DFT results

crystal & symmetry & method & result \\
\hline
RhCu$_{4}$ & I4/m & r2SCAN & conventional cell volume 120.0 Å³; number of formula units Z 2 \\
PrFe4P12 & Im-3 & vdW-DF2 & unit cell volume 528.4 Å³; number of atoms in the cell 34 \\
Ti$_{2}$Sn$_{3}$ & Cmce & r2SCAN & unit cell volume (Z = 8) 839.2 Å³ \\
In$_{2}$Al$_{2}$PSb$_{3}$ & R3m & r2SCAN & volume of the unit cell (hexagonal axes) 715.2 Å³; number of formula units Z 3 \\
InBAsSb & Pmm2 & PBE & cell volume V 94.71 Å³; number of formula units Z 1 \\
B2 AuCd & - & r2SCAN & conventional cell volume 37.66 Å³; number of atoms in the cell 2; volume per atom 18.83 Å³ \\
Sr$_{3}$Ir & Pnma & r2SCAN+rVV10 & cell volume V (Z = 4) 556.6 Å³ \\
WCo$_{4}$Ni$_{3}$ & P$\bar{4}$m2 & PBEsol & conventional cell volume 87.22 Å³; number of atoms in the cell 8 \\
CuAlSTe & Cc & LDA & conventional cell volume 349.0 Å³; number of atoms in the cell 16 \\
CdBrF & Imma & r2SCAN & unit cell volume (Z = 4) 277.2 Å³ \\
ZrTiNbN3 & P3m1 & HSE12s & unit cell volume 62.85 Å³; number of atoms in the cell 6 \\
MgHgSi$_{2}$P$_{4}$ & I$\bar{4}$ & HSE06 & conventional cell volume 334.7 Å³; number of atoms in the cell 16 \\